DFT results

## BaF8Sb2 (space group C2/m), Mössbauer signal from 121Sb nuclei
r²SCAN+rVV10 results
antimony isomer shift referenced to InSb: -7.39 mm/s
Sb quadrupole coupling constant: 13.25 mm/s
principal EFG component V_zz at the Sb site: -30.2 ×10²¹ V/m²
Sb-site field-gradient asymmetry parameter: 0.29

## Br4SbTl (space group C2/c), Mössbauer signal from 121Sb nuclei
r²SCAN+rVV10 results
antimony isomer shift referenced to InSb: -6.61 mm/s
Sb quadrupole coupling constant: 6.87 mm/s
principal EFG component V_zz at the Sb site: -15.7 ×10²¹ V/m²
Sb-site field-gradient asymmetry parameter: 0.24

## SbBrO2F6 (space group P2/c), 121Sb Mössbauer spectrum
r²SCAN+rVV10 results
antimony isomer shift referenced to InSb: 9.95 mm/s
Sb quadrupole coupling constant: -0.56 mm/s
principal EFG component V_zz at the Sb site: 1.28 ×10²¹ V/m²
Sb-site field-gradient asymmetry parameter: 0.64